## rhombohedral V₃Cr₂Al₂ in #166
r2SCAN results
E_form: -0.18 eV/atom

## monoclinic Au₃Ge₂Sb₂ in #12
r2SCAN results
real part of the dielectric constant at a wavelength of 633 nm: -14
absorptive part ε_2 of the complex permittivity for 633 nm light: 25

## orthorhombic CaCoZn₃ in #63
r2SCAN results
C11: 86.4 GPa
C12: 66.7 GPa
C13: 34.0 GPa
C22: 136 GPa
C23: 49.5 GPa
C33: 125 GPa

## 4H-SiC (0001̄) with a LaPd₅ overlayer
r2SCAN with HSE06 band edges results
remark: this method failed its lab check
Schottky barrier to the conduction band: 1.21 eV
Schottky barrier to the valence band: 1.93 eV

## tetragonal Ti₃IrPd₂ in #123
r2SCAN results
Pd-site field-gradient asymmetry parameter: 0.00

## monoclinic Li₃Pu₂ZrS₆ in #12
r2SCAN results
mean atomic volume: 20.4 A^3/atom

## BiV5O10 in P1
r2SCAN+U results
largest local moment: 1.40 μ_B
magnetization: 0.45 T
ferromagnetic stabilization energy relative to the lowest competing magnetic order: 3.5 meV per magnetic atom

## monoclinic TaS₄ in #15, p-type carriers
r2SCAN + SOC results
remark: The undoped crystal's own electrons and holes change the coefficient by 10 μV/K or more up to 10¹⁸ per cm³ at 600 K and up to 10¹⁹ at 900 K, and the second set's often at heavier doping and lower temperature too. Those values hang on the gap, and on giving electrons and holes the same relaxation time. r2SCAN usually makes a gap too narrow. HSE06 gives these bands a gap of 1.29 eV
thermoelectric power (TEP) at 900 K with doping of 1e+18 per cubic centimetre: 53 μV/K
thermoelectric power (TEP) at 900 K with doping of 1e+19 per cubic centimetre: 339 μV/K
thermoelectric power (TEP) at 900 K with doping of 1e+20 per cubic centimetre: 315 μV/K
thermoelectric power (TEP) at 900 K with doping of 1e+21 per cubic centimetre: 118 μV/K

## hexagonal MgMn₃Rh₃P₄ in #187
r2SCAN results
density of states at the Fermi level: 0.42 per eV per atom

## B2 ScMg in #221
r2SCAN results
remark: without LO-TO splitting
maximum zone-center phonon frequency (no LO-TO splitting): 268 1/cm

## monoclinic HfVSe₄ in #12
r2SCAN+rVV10 results
C11: 41.9 GPa
C12: 14.9 GPa
C13: 29.6 GPa
C22: 108 GPa
C23: 27.8 GPa
C33: 79.5 GPa

## tetragonal ScIn in #123
r2SCAN results
remark: the magnetic order is undecided
largest local moment: 0.40 μ_B
magnetization: 0.00 T
spin polarization ratio at the Fermi energy (absolute value): 0.00 %
ferromagnetic stabilization energy relative to the lowest competing magnetic order: -4 meV per magnetic atom